Computed values

Crystal  Space group  Case  Functional  Strain perpendicular to the (001) plane [%]
UPd2Si2  I4/mmm  under biaxial strain of +1.2% in the (001) plane  GGA-PBEsol  -1.194